When Tl2ZnSiTe4 [I-42m, no. 121] is calculated with DFT-r2SCAN, the unit cell volume (Z = 2) is 501.6 Å³.
We ran r²SCAN+rVV10 on ScB3S6 [P6_3/m, no. 176] and found that its unit cell volume is 430.8 Å³ and its number of formula units Z is 2.
When Zr4Ti2O3 [C2/m, no. 12] is calculated with SevenNet-0 (machine-learned potential), the unit cell volume (18 atoms) is 257.4 Å³ and the volume per atom is 14.30 Å³.
When Rb3Co4F12 [P4/mmm, no. 123] is calculated with DFT-r2SCAN, the unit cell volume is 264.9 Å³ and the number of formula units Z is 1.
When CsTa28Nb16Bi8 [P4/mmm] is calculated with DFT-r2SCAN, the unit cell volume is 1190 Å³, the number of formula units Z is 1 and the volume per atom is 22.46 Å³.
When TiAuTl [F-43m, no. 216] is calculated with r²SCAN+D3(BJ)-ATM, the unit cell volume is 254.3 Å³, the number of formula units Z is 4 and the volume per atom is 21.19 Å³.
We ran SG4 on Pb3GeTe12 [I4/mmm, no. 139] and found that its unit cell volume (32 atoms) is 989.6 Å³.
We ran DFT-r2SCAN on Ga4NAs2Bi [R3m, no. 160] and found that its unit cell volume (hexagonal axes, Z = 3) is 525.2 Å³ and its volume per atom is 21.88 Å³.
When WMo [Cmmm, no. 65] is calculated with DFT-r2SCAN, the unit cell volume is 63.40 Å³ and the number of formula units Z is 2.
When SrCd4Ge3 [P4/mmm, no. 123] is calculated with DFT-r2SCAN, the unit cell volume (Z = 1) is 189.4 Å³.
When LiCoTe2 [R-3m, no. 166] is calculated with DFT-PBEsol, the unit cell volume (hexagonal axes, Z = 3) is 247.1 Å³.
We ran DFT-r2SCAN on ramsdellite TiO2 [Pnma] and found that its unit cell volume (12 atoms) is 136.0 Å³.
We ran HSE06+D3 on Pb2HfO6 [P4_2/mnm, no. 136] and found that its unit cell volume (18 atoms) is 236.9 Å³.
We ran PET-OMat-S (machine-learned potential) on Ti2MnIr [P4/mmm, no. 123] and found that its unit cell volume (Z = 1) is 56.20 Å³.
We ran DFT-HSE06 on cubic tin dioxide [Pa-3, no. 205] and found that its unit cell volume (Z = 4) is 131.6 Å³.
When CuAu3GaAl [P2_1/m, no. 11] is calculated with DFT-r2SCAN, the unit cell volume (Z = 2) is 193.4 Å³.
When Mg2Pd2Sn [R-3m, no. 166] is calculated with DFT-PBEsol, the unit cell volume (hexagonal axes) is 256.5 Å³ and the number of atoms in the cell is 15.
We ran DFT-r2SCAN on Mn3Sb2 [P-4m2] and found that its unit cell volume (5 atoms) is 128.2 Å³.
We ran DFT (LDA) on PbZrO2Se [P4/mmm, no. 123] and found that its unit cell volume (5 atoms) is 90.30 Å³.
When CaGa2P2O7 [R32, no. 155] is calculated with SevenNet-l3i5 (machine-learned potential), the unit cell volume (hexagonal axes) is 547.5 Å³, the number of formula units Z is 3 and the volume per atom is 15.21 Å³.
When YZrZn2 [P4/mmm, no. 123] is calculated with r²SCAN+SOC, the unit cell volume (4 atoms) is 81.18 Å³.
When TiZrN2 [P4/mmm] is calculated with revTPSS, the unit cell volume is 43.69 Å³, the number of formula units Z is 1 and the volume per atom is 10.92 Å³.
When FeCoNi [P3m1, no. 156] is calculated with DFT-PBEsol, the unit cell volume is 31.96 Å³, the number of atoms in the cell is 3 and the volume per atom is 10.65 Å³.
We ran TPSS on TlAuI2 [C2/m] and found that its unit cell volume is 354.0 Å³ and its number of formula units Z is 2.